Calculated properties

La3Au2Ag3 [P-62m, No. 189] by PET-MAD-S 1.6 (machine-learned potential) → bulk modulus 60 GPa
Ag2SnSeS2 [Cmc21] by r2SCAN + SOC (remark: The undoped crystal's own electrons and holes change the coefficient by 10 μV/K or more up to 10¹⁹ per cm³ at 600 K and up to 10²⁰ at 900 K, and the second set's often at heavier doping and lower temperature too. Those values, of which some even have their sign reversed, hang on the gap, and on giving electrons and holes the same relaxation time. r2SCAN usually makes a gap too narrow. HSE06 gives these bands a gap of 1.04 eV) → undoped Seebeck coefficient with scattering by density of states (300 K) -699 μV/K, undoped Seebeck coefficient with scattering by density of states (600 K) -315 μV/K, undoped Seebeck coefficient with scattering by density of states (900 K) -195 μV/K
apatite-type Sr5(AsO4)3Cl by HSE06 → computed least direct gap 6.05 eV, computed band gap with spin-orbit coupling 5.96 eV
NbTa2Mo3 [Cmm2, No. 35] by SevenNet-l3i5 (machine-learned potential) (remark: without LO-TO splitting) → top optical phonon 218 cm⁻¹
Nb5Si4 [P6_3/mcm, No. 193] by rev-vdW-DF2 → density of states within about 0.4 eV of the Fermi level 0.546 states/eV per atom
Ca3Tl3SeS2Cl3 [Cm, No. 8], +2% uniaxial strain along [100] by rVV10 → lowest optical phonon at the zone centre (negative if imaginary) 41.26 cm⁻¹
Cr2NiRh6 [C2/m, No. 12] by r2SCAN → plasma frequency 4.84 eV, rms Fermi velocity 3.60 ×10⁵ m/s, resistivity times mean free path 8.31 ×10⁻¹⁶ Ω m², lowest plasma frequency 4.50 eV, highest plasma frequency 5.11 eV, resistivity times mean free path along best axis 7.53 ×10⁻¹⁶ Ω m²
KYMnWO6 [P2_1, No. 4] by r2SCAN+U → largest atomic moment 4.14 μB, magnetisation 0.00 T, lead of parallel spins over the best other order -4 meV per magnetic atom
Sc6GeP2Te3 [C2/m, No. 12] by r2SCAN → elastic constant (C44) 72.6 GPa, elastic constant (C55) 49.3 GPa, elastic constant (C66) 43.9 GPa, elastic constant (C15) 13.7 GPa, elastic constant (C25) -7.4 GPa, elastic constant (C35) -5.7 GPa
Ta8Au [I4/mmm, No. 139] by r2SCAN (remark: metallic, and in good metals electrons carry most of the heat) → bulk over shear modulus 2.72, longitudinal sound speed 4.28 km/s, transverse sound speed 2.13 km/s, mean sound speed 2.39 km/s, Debye temperature 272 K, minimum lattice thermal conductivity 0.69 W/(m K)
CaPtCuSi2 [I-4m2], (101) surface, ending in half a plane of Ca over Cu by r2SCAN → work function 2.71 eV
MgTi3C [Pm-3m, No. 221], silver replacing magnesium, 1 in 7 by r2SCAN → substitution energy -0.20 eV
Mg2ScAl [I4/mmm, No. 139] by PET-OMat-S (machine-learned potential) → bulk modulus 53 GPa
NaAg3Br3I [Cm, No. 8] by PBEsol → mean electronic relative permittivity 4.179, long-wavelength refractive index (mean over directions) 2.044
Mo3S2Se4 [Cm, No. 8] by r2SCAN (remark: doubtful: it includes the strain energy of another functional's geometry) → energy of formation -0.82 eV per atom
Ta4InSnC2 [P-6m2, No. 187], 119Sn Mössbauer spectroscopy by r2SCAN → isomer shift against CaSnO3 or SnO2 (Sn) 1.87 mm/s, quadrupole splitting (Sn) 1.83 mm/s, field gradient Vzz (Sn) -22.0 ×10²¹ V/m², field gradient's asymmetry (Sn) 0.00